{"formula": "Sn2ZrN4", "sg": "R3m, rhombohedral", "xc": "DFT-r2SCAN", "density [g/cm³]": 6.812, "mean distance to the nearest neighbour [Å]": 2.117, "lattice constant a [Å]": 6.427, "lattice constant c [Å]": 15.73, "mean distance from the Sn site to its first shell of neighbours [Å]": 2.182}
{"formula": "Al2CS", "sg": "P-4m2", "case": "Er on Al's site", "xc": "r²SCAN with HSE06 band edges", "remark": "4f levels left out", "transition level above valence band (+2/+1) [eV]": 0.10, "transition level below conduction band (+2/+1) [eV]": 1.08, "transition level above valence band (+1/0) [eV]": 0.71, "transition level below conduction band (+1/0) [eV]": 0.47}
{"formula": "Ba3Au4Zn2", "sg": "C2/m", "xc": "DFT-r2SCAN", "formation energy [eV/atom]": -0.7}
{"formula": "TaLiO2", "sg": "P3m1, trigonal", "case": "P3m1 order with 38% unlike pairs", "xc": "SCAN", "remark": "doubtful: it includes the strain energy of another functional's geometry", "formation energy [eV/atom]": -2.3}
{"formula": "ZrRu(110) on an Ag2MoO4(110) substrate", "xc": "r²SCAN+rVV10", "shortest distance across [Å]": 2.07, "interface dipole [eV]": -0.27}
{"formula": "PdZr2Sb", "sg": "P21/m, monoclinic", "xc": "DFT-r2SCAN", "mean Bader basin volume (Zr) [Å³]": 15.9, "mean Bader basin volume (Pd) [Å³]": 24.6, "mean Bader basin volume (Sb) [Å³]": 28.4}
{"formula": "EuCaPBr", "sg": "R3m, rhombohedral", "xc": "r²SCAN+rVV10", "colour CIELAB (L*)": 54, "colour CIELAB (a*)": 0.00, "colour CIELAB (b*)": -3, "colour CIELAB (C*)": 3}
{"formula": "Ni3Ag4Sb2O10", "sg": "C2/m, monoclinic", "xc": "r²SCAN+U", "shear modulus [GPa]": 32.5, "Young's modulus [GPa]": 89.7, "Poisson ratio": 0.38, "density [g/cm³]": 6.62, "hydrostatic bulk modulus [GPa]": 122, "universal anisotropy index": 13}
{"formula": "SnRh5Ge", "sg": "P4/mmm, tetragonal", "xc": "DFT-r2SCAN", "electrons per atom (filled shells, Rh 4d)": 8.3, "band centre from the Fermi level (filled shells, Rh 4d) [eV]": -2.52, "electrons per atom (filled shells, Sn 5s)": 1.3, "band centre from the Fermi level (filled shells, Sn 5s) [eV]": -8.55, "electrons per atom (filled shells, Sn 5p)": 2.5, "band centre from the Fermi level (filled shells, Sn 5p) [eV]": -4.31}
{"formula": "Bi2GeSe4", "sg": "R3m, rhombohedral", "xc": "r²SCAN+rVV10", "mean on site force constant (Bi) [N/m]": 92, "mean on site force constant (Ge) [N/m]": 70, "mean on site force constant (Se) [N/m]": 75}
{"formula": "Au2CO3", "sg": "P21/m, monoclinic", "xc": "HSEsol", "calculated smallest direct gap [eV]": 2.329}
{"formula": "Cs3Rb2OsO6", "sg": "C2/m", "xc": "DFT-r2SCAN", "Curie temperature [K]": 21, "mean field temperature [K]": 30, "Curie Weiss temperature [K]": 30, "magnon bandwidth [meV]": 35, "spin wave stiffness [meV Å²]": 87, "exchange stiffness [pJ/m]": 0.14}